According to PET-MAD-S 1.6 (machine-learned potential), CuIr in P-6m2 has a cell volume V of 26.39 Å³ and a number of atoms in the cell of 2.
At the PET-MAD-S 1.6 (machine-learned potential) level, HgMg2Sn in Fm-3m shows a cell volume V of 352.6 Å³ and a number of atoms in the cell of 16.
At the revTPSS level, Mn5Si3-type Si3Y5 shows a cell volume V (16 atoms) of 388.8 Å³.
According to DFT-r2SCAN, C2Ge3Si3Ta2 in R3m has a cell volume V (hexagonal axes) of 478.3 Å³, a number of formula units Z of 3 and a volume per atom of 15.94 Å³.
According to DFT-r2SCAN, γ-Ca2O4Si in Pnma has a cell volume V (28 atoms) of 383.9 Å³.
At the DFT-r2SCAN level, YRhIrGe2 in P4/nmm shows a cell volume V (Z = 2) of 175.6 Å³ and a volume per atom of 17.56 Å³.
According to DFT-r2SCAN, TaNbC2 in P-6m2 has a cell volume V (4 atoms) of 52.39 Å³.
At the DFT (LDA) level, Al3P4Tl in P3m1 shows a cell volume V (8 atoms) of 171.8 Å³.
According to DFT-r2SCAN, Hg3Te4Zn in P-4m2 has a cell volume V of 268.5 Å³ and a number of atoms in the cell of 8.
At the DFT-PBEsol level, vacancy-ordered double perovskite Br6Rb2Sn shows a cell volume V of 1200 Å³ and a number of formula units Z of 4.
According to DFT-PBE, INi2P in P-6m2 has a cell volume V of 68.30 Å³ and a number of formula units Z of 1.
According to r2SCAN+rVV10, RhTa in P2_1/m has a cell volume V of 62.64 Å³, a number of atoms in the cell of 4 and a volume per atom of 15.66 Å³.